Computed values

Task: estimate the DFT (LDA) result for La2LuAlO6 (C2/m).
Answer: conventional cell volume (Z = 2) 245.6 Å³

Q: What does HSE06+D3 give for Cu<sub>2</sub>SSe<sub>2</sub>Si (Cmc2<sub>1</sub>)?
A: The conventional cell volume is 454.3 Å³ and the number of atoms in the cell is 24.

Q: What does PET-OMat-S (machine-learned potential) give for the Au-Co-Sn compound AuCo<sub>3</sub>Sn<sub>4</sub> (C2/m)?
A: The conventional cell volume is 296.6 Å³ and the number of formula units Z is 2.

Task: estimate the DFT (r2SCAN) result for the scandium vanadium oxide Sc<sub>2</sub>V<sub>4</sub>O<sub>9</sub> (P-3c1).
Answer: conventional cell volume (30 atoms) 317.4 Å³

Task: estimate the DFT (r2SCAN) result for the calcium cobalt arsenide CaCo<sub>2</sub>As<sub>2</sub> (I4/mmm).
Answer: conventional cell volume (Z = 2) 161.7 Å³ and volume per atom 16.17 Å³

Q: What does DFT (LDA) give for ordered LiGa<sub>0.5</sub>Al<sub>0.5</sub>O<sub>2</sub> (I-4)?
A: The conventional cell volume is 161.5 Å³, the number of atoms in the cell is 16 and the volume per atom is 10.09 Å³.

Task: estimate the r²SCAN+rVV10 result for cubic potassium cadmium fluoride (Pm-3m).
Answer: conventional cell volume 84.00 Å³ and number of formula units Z 1

Task: estimate the DFT-PBE result for manganese bismuth (P6<sub>3</sub>/mmc).
Answer: conventional cell volume 92.03 Å³ and number of formula units Z 2

Q: What does DFT (r2SCAN) give for the zirconium titanium nitride Zr<sub>3</sub>TiN<sub>4</sub> (Pm-3m)?
A: The conventional cell volume is 92.37 Å³ and the number of formula units Z is 1.

Q: What does PET-MAD-S 1.6+D3(BJ) (machine-learned potential) give for the barium silver bismuth selenide Ba<sub>2</sub>Ag<sub>5</sub>BiSe<sub>6</sub> (C2/m)?
A: The conventional cell volume is 717.1 Å³, the number of formula units Z is 2 and the volume per atom is 25.61 Å³.

Task: estimate the SevenNet-0 (machine-learned potential) result for BiLi<sub>4</sub>Nb<sub>2</sub>O<sub>12</sub>Ta (C2).
Answer: conventional cell volume 516.9 Å³ and number of atoms in the cell 40

Task: estimate the B3PW91 result for LaO<sub>2</sub>TeY (I4mm).
Answer: conventional cell volume 207.8 Å³ and number of formula units Z 2

Task: estimate the SevenNet-l3i5 (machine-learned potential) result for CaPdAg4 (F-43m).
Answer: conventional cell volume (24 atoms) 475.8 Å³

Q: What does HSE12s give for Ir2PtCuAl4 (C222)?
A: The conventional cell volume is 218.2 Å³ and the number of atoms in the cell is 16.

Task: estimate the DFT (r2SCAN) result for the sodium titanium nitride Na<sub>2</sub>TiN<sub>2</sub> (P-3m1).
Answer: conventional cell volume 74.88 Å³ and number of formula units Z 1

Q: What does HSE06+D3(BJ) give for Si3GeS8 (P1)?
A: The conventional cell volume is 266.3 Å³, the number of formula units Z is 1 and the volume per atom is 22.19 Å³.

Q: What does DFT-PBEsol give for sodium (Im-3m)?
A: The conventional cell volume (2 atoms) is 72.73 Å³.

Task: estimate the CHGNet 0.3.0 (machine-learned potential) result for delta-niobium mononitride.
Answer: conventional cell volume 88.18 Å³ and number of formula units Z 4

Q: What does SevenNet-l3i5 (machine-learned potential) give for the yttrium tantalum oxide Y<sub>3</sub>TaO<sub>7</sub> (Cmmm)?
A: The conventional cell volume is 304.3 Å³, the number of atoms in the cell is 22 and the volume per atom is 13.83 Å³.

Q: What does r²SCAN+rVV10 give for AsO<sub>3</sub>Sb (Cc)?
A: The conventional cell volume (Z = 32) is 2691 Å³.

Task: estimate the r²SCAN+U result for Ca4MnF10 (R-3m).
Answer: conventional cell volume (hexagonal axes) 586.4 Å³, number of atoms in the cell 45 and volume per atom 13.03 Å³

Task: estimate the DFT-PBEsol result for the Mo-Rh-Co compound Mo<sub>3</sub>Rh<sub>2</sub>Co (P-6m2).
Answer: conventional cell volume (Z = 1) 82.80 Å³

Q: What does DFT (r2SCAN) give for Mn2CrTe3 (Ibam)?
A: The conventional cell volume (Z = 4) is 695.0 Å³.

Q: What does r²SCAN+SOC give for Ag4Ti2SeSTe4 (Cm)?
A: The conventional cell volume (24 atoms) is 686.0 Å³.